First-principles data

NpOF [Pmmn, orthorhombic] was studied in DFT-r2SCAN, where its minimum neptunium–oxygen bond distance d_min equals 2.32 angstrom and its minimum neptunium–fluorine bond distance d_min equals 2.53 angstrom.
SeOH2 [Pca2_1, orthorhombic] was studied in r²SCAN+D3(BJ), where its formation energy equals -0.41 eV atom⁻¹.
Within DFT-HSE06, C9H18Cl2N6OS [P-1] is found to have a theoretical band-gap energy of 3.36 eV.
LaAcNpN4 [I4mm] was studied in r²SCAN shifted to the HSE06 gap, where its static refractive index n(0) equals 2.94, its ε∞ equals 8.66, its refractive index at 589 nm equals 3.34, its zero-frequency electronic birefringence Δn(0) equals 0.105, its Δn(589 nm) equals 0.150 and its E_onset (direct absorption, α = 1/μm) equals 2.25 eV.
Within DFT-r2SCAN, Sm2Hf2O7 [Fd-3m, cubic] is found to have a modulus of rigidity (G) of 102 GPa and a Young's modulus E of 259 GPa.
LuCuO2 [P6_3/mmc, hexagonal] was studied in DFT-PBEsol (remark: without LO-TO splitting), where its top zone-centre optical mode equals 738 cm^-1.
Within DFT-r2SCAN, La6InSn2 [P-62m, hexagonal] is found to have a modulus of rigidity (G) of 18.3 GPa, a Young's modulus E of 48.2 GPa, a lateral contraction ratio ν of 0.32, a density ρ of 6.27 g/cc, a bulk modulus under hydrostatic loading of 43.8 GPa and an A^U of 0.07.
MnTa2O6 (manganese tantalate) [C2/m, monoclinic] (using the MnV2O6 cell parameters) was studied in PBEsol+U, where its highest spin magnetic moment among all atomic sites equals 4.559 μ_B.